crystal  space group  theory  result
H6 Ir1 Pb1 Rb1  P3m1, no. 156  PET-OMat-S (machine-learned potential)  cell volume 141.3 Å³; number of formula units Z 1; volume per atom 15.71 Å³
Al2 O6 Pb1 Sn1  P4/mmm, no. 123  rSCAN  volume of the unit cell 102.1 Å³; number of formula units Z 1; volume per atom 10.21 Å³
Ge1 Mo1 O8 Y2  I-4, no. 82  GGA-PBEsol  unit cell volume 282.1 Å³; number of atoms in the cell 24
Ba2 Fe1 O6 Rh1  Fm-3m, no. 225  r²SCAN+U  volume of the conventional unit cell 515.6 Å³; number of atoms in the cell 40
I2 Lu2 Pb1  R-3m, no. 166  HSE06+D3(BJ)  volume of the conventional unit cell (hexagonal axes, Z = 3) 485.3 Å³; volume per atom 32.36 Å³
cubic Laves phase HfV₂  -  r²SCAN  unit-cell volume (Z = 8) 398.9 Å³
Y12Ru6Bi  Im-3  r²SCAN  unit-cell volume (Z = 2) 970.1 Å³
L10 MnPt  -  r²SCAN+rVV10  unit cell volume 29.00 Å³; number of atoms in the cell 2
S1 Sb2 Se2  R3m, no. 160  rVV10  volume of the unit cell (hexagonal axes, Z = 3) 406.9 Å³
Ge1 O4 Si1  Cmmm, no. 65  r²SCAN  cell volume 102.6 Å³; number of formula units Z 2
Ag3 Pd3 Sc2  Pmmm, no. 47  r²SCAN  cell volume (8 atoms) 134.5 Å³
Mo1 S4 Ta1 Tl2  P-6m2, no. 187  rev-vdW-DF2  cell volume V (Z = 1) 174.6 Å³; volume per atom 21.82 Å³
Mo1 Ni6 Si6  P6/mmm, no. 191  MACE-MPA-0 (machine-learned potential)  conventional cell volume (13 atoms) 152.5 Å³
ZrTa7Si8  Amm2  PET-OMat-S (machine-learned potential)  cell volume V (Z = 2) 523.4 Å³
fluorite-type MgF₂  -  r²SCAN  cell volume 119.3 Å³; number of formula units Z 4; volume per atom 9.940 Å³
Cl1 Ir1 Te2  P2₁/c, no. 14  r²SCAN+rVV10  unit-cell volume (Z = 4) 401.6 Å³